Simulation summary

Calculations on glassy Te₀.₅Sb₀.₂₇As₀.₁₇Se₀.₀₆ with r2SCAN+rVV10 (remark: a learned potential made the glass) yield a vibrational entropy at 300 K of 5.83 k_B per atom and a zero-point energy of 18.8 meV/atom.
Calculations on MoNi₅ in Cmmm with PBEsol+DMFT yield an electronic heat capacity coefficient γ of 14.442 mJ/(mol K²).
With PBEsol+DMFT, we obtain for V₈Pd in I4/mmm (at 3 GPa) an electronic heat capacity coefficient γ of 27.135 mJ/(mol K²).
Calculations on CaSbF₅ in P2₁/c with r²SCAN yield an isochoric heat capacity (50 K) of 36.4 J/(mol K), an isochoric heat capacity (100 K) of 82.6 J/(mol K), an isochoric heat capacity (200 K) of 133.0 J/(mol K), an isochoric heat capacity (298 K) of 152.6 J/(mol K), an isochoric heat capacity (600 K) of 168.7 J/(mol K) and an isochoric heat capacity (1000 K) of 172.2 J/(mol K).
With r2SCAN+rVV10, we obtain for amorphous Hf92Al8 oxide (remark: a learned potential made the glass) a vibrational entropy at 300 K of 2.39 k_B per atom and a zero-point energy of 69.1 meV/atom.
Calculations on Ba2SiO4 in P21/m with r²SCAN yield an isochoric heat capacity (50 K) of 38.5 J/(mol K), an isochoric heat capacity (100 K) of 74.9 J/(mol K), an isochoric heat capacity (200 K) of 112.0 J/(mol K), an isochoric heat capacity (298 K) of 133.0 J/(mol K), an isochoric heat capacity (600 K) of 159.6 J/(mol K) and an isochoric heat capacity (1000 K) of 168.7 J/(mol K). When Ba2SiO4 (Pnma) is measured, the heat capacity is 134.9 J/(mol K) (298 K).
With PBEsol+DMFT, we obtain for SrMg₂Rh in Cmcm an electronic heat capacity coefficient γ of 5.560 mJ/(mol K²).
With PBEsol+DMFT, we obtain for Ni₄InGe₃ in Im3̄m an electronic heat capacity coefficient γ of 10.040 mJ/(mol K²).